Computed values

## V₂O₅ (vanadium pentoxide) [Pnma]
r2SCAN+rVV10 results
phonon entropy Sph(50 K): 19.6 J/(mol K)
phonon entropy Sph(100 K): 50.4 J/(mol K)
phonon entropy Sph(200 K): 105.7 J/(mol K)
phonon entropy Sph(298 K): 150.5 J/(mol K)
phonon entropy Sph(600 K): 249.2 J/(mol K)
phonon entropy Sph(1000 K): 331.8 J/(mol K)
expt.: V2O5 (orthorhombic, Pmmn): standard entropy 131 J/(mol K) (298 K)

## Na₄PbO₄ (sodium orthoplumbate) [P-1]
r²SCAN results
phonon entropy Sph(50 K): 18.9 J/(mol K)
phonon entropy Sph(100 K): 66.6 J/(mol K)
phonon entropy Sph(200 K): 162.0 J/(mol K)
phonon entropy Sph(298 K): 234.0 J/(mol K)
phonon entropy Sph(600 K): 378.9 J/(mol K)
phonon entropy Sph(1000 K): 490.5 J/(mol K)

## 2-manganese tetraphosphide (MnP4)
r²SCAN results
phonon entropy Sph(50 K): 1.5 J/(mol K)
phonon entropy Sph(100 K): 11.5 J/(mol K)
phonon entropy Sph(200 K): 48.5 J/(mol K)
phonon entropy Sph(298 K): 84.0 J/(mol K)
phonon entropy Sph(600 K): 160.5 J/(mol K)
phonon entropy Sph(1000 K): 222.0 J/(mol K)

## CuV(PO₄)₂ [P2₁/m]
r²SCAN results
phonon entropy Sph(50 K): 10 J/(mol K)
phonon entropy Sph(100 K): 41 J/(mol K)
phonon entropy Sph(200 K): 115 J/(mol K)
phonon entropy Sph(298 K): 182 J/(mol K)
phonon entropy Sph(600 K): 343 J/(mol K)
phonon entropy Sph(1000 K): 482 J/(mol K)

## MgTiF₆ (magnesium hexafluorotitanate) [R-3]
r²SCAN results
phonon entropy Sph(50 K): 11.2 J/(mol K)
phonon entropy Sph(100 K): 44.8 J/(mol K)
phonon entropy Sph(200 K): 116.8 J/(mol K)
phonon entropy Sph(298 K): 175.2 J/(mol K)
phonon entropy Sph(600 K): 298.4 J/(mol K)
phonon entropy Sph(1000 K): 396.0 J/(mol K)

## Sr₆N₂Te₃ [I4/mmm]
r2SCAN+rVV10 results
phonon entropy Sph(50 K): 68 J/(mol K)
phonon entropy Sph(100 K): 179 J/(mol K)
phonon entropy Sph(200 K): 331 J/(mol K)
phonon entropy Sph(298 K): 431 J/(mol K)
phonon entropy Sph(600 K): 616 J/(mol K)
phonon entropy Sph(1000 K): 755 J/(mol K)

## Rh₂(SeO₃)₃ [P6₃/m]
r²SCAN results
phonon entropy Sph(50 K): 21 J/(mol K)
phonon entropy Sph(100 K): 71 J/(mol K)
phonon entropy Sph(200 K): 179 J/(mol K)
phonon entropy Sph(298 K): 273 J/(mol K)
phonon entropy Sph(600 K): 477 J/(mol K)
phonon entropy Sph(1000 K): 645 J/(mol K)

## barium gold antimonide Ba₂AuSb [Fm-3m]
r2SCAN+rVV10 results
phonon entropy Sph(50 K): 58.8 J/(mol K)
phonon entropy Sph(100 K): 116.4 J/(mol K)
phonon entropy Sph(200 K): 182.0 J/(mol K)
phonon entropy Sph(298 K): 221.2 J/(mol K)
phonon entropy Sph(600 K): 290.4 J/(mol K)
phonon entropy Sph(1000 K): 341.6 J/(mol K)

## melilite-type Dy₂Be₂GeO₇
r²SCAN results
phonon entropy Sph(50 K): 12 J/(mol K)
phonon entropy Sph(100 K): 47 J/(mol K)
phonon entropy Sph(200 K): 126 J/(mol K)
phonon entropy Sph(298 K): 197 J/(mol K)
phonon entropy Sph(600 K): 364 J/(mol K)
phonon entropy Sph(1000 K): 505 J/(mol K)

## AlAsSe3 [C2/m]
r2SCAN+rVV10 results
phonon entropy Sph(50 K): 32.0 J/(mol K)
phonon entropy Sph(100 K): 73.0 J/(mol K)
phonon entropy Sph(200 K): 137.5 J/(mol K)
phonon entropy Sph(298 K): 182.0 J/(mol K)
phonon entropy Sph(600 K): 266.0 J/(mol K)
phonon entropy Sph(1000 K): 328.5 J/(mol K)

## MgBeSi₂As₄ [I-4]
r²SCAN results
phonon entropy Sph(50 K): 17.6 J/(mol K)
phonon entropy Sph(100 K): 59.2 J/(mol K)
phonon entropy Sph(200 K): 140.8 J/(mol K)
phonon entropy Sph(298 K): 204.0 J/(mol K)
phonon entropy Sph(600 K): 332.8 J/(mol K)
phonon entropy Sph(1000 K): 432.0 J/(mol K)

## CoGeF₆ [R-3]
r2SCAN+U results
phonon entropy Sph(50 K): 11.2 J/(mol K)
phonon entropy Sph(100 K): 43.2 J/(mol K)
phonon entropy Sph(200 K): 112.8 J/(mol K)
phonon entropy Sph(298 K): 171.2 J/(mol K)
phonon entropy Sph(600 K): 294.4 J/(mol K)
phonon entropy Sph(1000 K): 392.0 J/(mol K)